Calculated properties

r2SCAN+rVV10 predicts that triclinic C9H10ClN3O5Ru in P-1 has a unit cell volume (58 atoms) of 618.9 Å³.
r2SCAN+SOC predicts that LaPtSi3 in I4mm has a volume of the conventional unit cell of 183.4 Å³ and a number of atoms in the cell of 10.
r2SCAN+rVV10 gives tetragonal NpSbTe in P4/nmm a volume of the conventional unit cell (6 atoms) of 174.1 Å³ and a volume per atom of 29.01 Å³.
r2SCAN gives tetragonal Sn2GaCa in I4/mmm a cell volume of 197.3 Å³, a number of formula units Z of 2 and a volume per atom of 24.66 Å³.
PBEsol gives rhombohedral ZnCa2SeO6 in R-3 a unit cell volume (hexagonal axes) of 328.2 Å³ and a number of formula units Z of 3.
PET-OMat-S (machine-learned potential) predicts that trigonal NbHfSi2C4 in P3m1 has a conventional cell volume (8 atoms) of 102.8 Å³ and a volume per atom of 12.85 Å³.
MACE-MPA-0 (machine-learned potential) gives orthorhombic CoFeCr6B4 in Amm2 a unit cell volume (24 atoms) of 219.3 Å³.
sX-LDA gives tetragonal NbCsRb2O4 in I-42m a volume of the conventional unit cell of 372.9 Å³ and a number of formula units Z of 2.
PBE+D3(BJ) predicts that ZrS2 in P-3m1 (remark: doubtful) has a cell volume V of 65.34 Å³, a number of formula units Z of 1 and a volume per atom of 21.78 Å³.
PBE+U predicts that chalcopyrite TlCuSe2 has a cell volume of 426.6 Å³, a number of formula units Z of 4 and a volume per atom of 26.66 Å³.
r2SCAN gives hexagonal CuPd2Co in P-6m2 a unit-cell volume (Z = 1) of 53.32 Å³ and a volume per atom of 13.33 Å³.
r2SCAN+rVV10 gives orthorhombic In2ScS4 in Imma a unit-cell volume (Z = 4) of 644.8 Å³.
PET-OMat-S (machine-learned potential) gives monoclinic Sn2Si3Ge5 in C2 a unit cell volume (20 atoms) of 494.5 Å³.
HSE06 gives Li3SbSe4 in I-42m a volume of the unit cell of 405.5 Å³, a number of formula units Z of 2 and a volume per atom of 25.35 Å³.
PBE predicts that orthorhombic Pd2GeSi in Pmc21 has a unit cell volume of 127.6 Å³ and a number of formula units Z of 2.
PBEsol predicts that tetragonal GaCr in P4/nmm has a conventional cell volume of 51.17 Å³ and a number of atoms in the cell of 4.
r2SCAN predicts that monoclinic Ni2MnPt6Fe3 in C2/m (remark: not the ground state) has a cell volume V (24 atoms) of 332.0 Å³ and a volume per atom of 13.83 Å³.
r2SCAN gives orthorhombic Sc2Si in Pnma a unit-cell volume (Z = 4) of 235.6 Å³ and a volume per atom of 19.63 Å³.
r2SCAN+rVV10 predicts that tetragonal Ga4Mg8Ca in I4/mmm has a unit-cell volume (26 atoms) of 538.7 Å³.
PBEsol gives cubic CoRb3H6 in Fm-3m a volume of the unit cell (40 atoms) of 597.1 Å³.
PBEsol predicts that Cs3As2Cl9 in P-3m1 has a unit cell volume of 414.7 Å³ and a number of formula units Z of 1.
HSE06 predicts that tetragonal PbLi2GeS4 in I-42m has a unit cell volume (16 atoms) of 333.6 Å³ and a volume per atom of 20.85 Å³.
r2SCAN+U predicts that monoclinic MnInO5B in P21/c has a volume of the unit cell (32 atoms) of 320.3 Å³.
LDA predicts that tetragonal AlB4P4Sb in I-4 has a cell volume V (20 atoms) of 278.1 Å³.